{"compound": "MnRhO4", "space_group": "I41md", "method": "DFT (r2SCAN)", "largest atomic magnetic moment [μ_B]": 2.38, "magnetic polarization J [T]": 0.00, "energetic preference for ferromagnetism over the lowest-lying alternative ordering [meV per magnetic atom]": -5}
{"compound": "thallium cadmium tin telluride Tl2CdSnTe4", "space_group": "I-42m, No. 121", "method": "DFT (r2SCAN)", "mass density [g cm⁻³]": 7.03, "decomposition energy (negative if stable) [meV per atom]": -8, "atomisation energy per atom [eV atom⁻¹]": 2.59}